Q: What does r²SCAN+U and HSE06 give for O3-type potassium chromite?
A: The wavenumber of the highest-lying longitudinal polar phonon is 646 cm-1.

Task: estimate the r²SCAN+U and HSE06 result for LiMnO(PO4) [P-1].
Answer: wavenumber of the highest-lying longitudinal polar phonon 1177 cm-1

Task: estimate the r²SCAN and r²SCAN+rVV10 result for RbGaS2 [C2/c].
Answer: wavenumber of the highest-lying longitudinal polar phonon 398 cm-1

Task: estimate the r²SCAN+U and HSE06 result for Sr3CoRuO6 [C2/c].
Answer: wavenumber of the highest-lying longitudinal polar phonon 667 cm-1

Q: What does r²SCAN and r²SCAN+rVV10 give for ordered Bi2Te1.5Se1.5 [R3m]?
A: The wavenumber of the highest-lying longitudinal polar phonon is 166 cm-1.

Q: What does r2SCAN give for Ca2Ge7O16 [P-4b2]?
A: The wavenumber of the highest-lying longitudinal polar phonon is 883 cm-1.

Q: What does r2SCAN give for CuAsP [P21/c]?
A: The wavenumber of the highest-lying longitudinal polar phonon is 365 cm-1.

Q: What does r²SCAN+U and HSE06 give for Mn3Ta2O8 [I41/a]?
A: The wavenumber of the highest-lying longitudinal polar phonon is 828 cm-1.

Q: What does r2SCAN give for tetragonal spinel lithium zinc niobate [P4322]?
A: The wavenumber of the highest-lying longitudinal polar phonon is 835 cm-1.

Task: estimate the r2SCAN result for Ca3PN [Pnma].
Answer: wavenumber of the highest-lying longitudinal polar phonon 505 cm-1

Task: estimate the r2SCAN result for ordered Ba0.75Sr0.25MoO4 [P1].
Answer: wavenumber of the highest-lying longitudinal polar phonon 915 cm-1

Task: estimate the r²SCAN+U and HSE06 result for Lu2V2O7 [P1].
Answer: wavenumber of the highest-lying longitudinal polar phonon 886 cm-1

Q: What does r²SCAN and r²SCAN+rVV10 give for Ba2Ca2Bi2S [I4/mmm]?
A: The wavenumber of the highest-lying longitudinal polar phonon is 389 cm-1.

Q: What does r²SCAN and r²SCAN+rVV10 give for ordered AgAlTe1.5Se0.5 [C2]?
A: The wavenumber of the highest-lying longitudinal polar phonon is 354 cm-1.

Q: What does r2SCAN give for BiGeSbO6 [P312]?
A: The wavenumber of the highest-lying longitudinal polar phonon is 709 cm-1.

Task: estimate the r²SCAN+U and HSE06 result for columbite manganese(II) niobate.
Answer: wavenumber of the highest-lying longitudinal polar phonon 874 cm-1

Task: estimate the r2SCAN result for Ca2OTe [P4/nmm].
Answer: wavenumber of the highest-lying longitudinal polar phonon 519 cm-1

Q: What does r2SCAN give for Li3AuO3 [P42/mnm]?
A: The wavenumber of the highest-lying longitudinal polar phonon is 686 cm-1.

Task: estimate the r²SCAN+U and r²SCAN+U+rVV10 result for NaMo6Cl13 [P-1].
Answer: wavenumber of the highest-lying longitudinal polar phonon 382 cm-1

Task: estimate the r²SCAN and HSE06 result for Sc6ReO12 [R-3].
Answer: wavenumber of the highest-lying longitudinal polar phonon 786 cm-1

Q: What does r2SCAN give for Ca2ZnAs2 [Cmc21]?
A: The wavenumber of the highest-lying longitudinal polar phonon is 263 cm-1.

Task: estimate the r2SCAN result for Zn2VN3 [Cmc21].
Answer: wavenumber of the highest-lying longitudinal polar phonon 872 cm-1

Task: estimate the r2SCAN result for β-barium metaborate.
Answer: wavenumber of the highest-lying longitudinal polar phonon 1548 cm-1

Q: What does r2SCAN give for Sc6TeO12 [R-3]?
A: The wavenumber of the highest-lying longitudinal polar phonon is 767 cm-1.

Task: estimate the r2SCAN result for cotunnite hafnium dioxide [Pnma].
Answer: wavenumber of the highest-lying longitudinal polar phonon 706 cm-1

Task: estimate the r2SCAN result for AgCuIn2Sn2S8 [Imm2].
Answer: wavenumber of the highest-lying longitudinal polar phonon 372 cm-1

Task: estimate the r²SCAN and HSE06 result for copper(II) metaborate (CuB2O4) [I-42d].
Answer: wavenumber of the highest-lying longitudinal polar phonon 1223 cm-1

Task: estimate the r²SCAN and r²SCAN+rVV10 result for MgHg2Se3 [Imm2].
Answer: wavenumber of the highest-lying longitudinal polar phonon 300 cm-1

Task: estimate the r²SCAN+U+rVV10 and HSE06 result for CdI2-type VCl2 [P-3m1].
Answer: wavenumber of the highest-lying longitudinal polar phonon 329 cm-1

Task: estimate the r2SCAN result for ordered Sr0.5Ca0.5HfO3 [Pmc21].
Answer: wavenumber of the highest-lying longitudinal polar phonon 778 cm-1

Q: What does r2SCAN give for rubidium bichromate (Rb2Cr2O7) [C2/c]?
A: The wavenumber of the highest-lying longitudinal polar phonon is 1040 cm-1.

Task: estimate the r2SCAN result for Zn3Al2S6 [R3].
Answer: wavenumber of the highest-lying longitudinal polar phonon 482 cm-1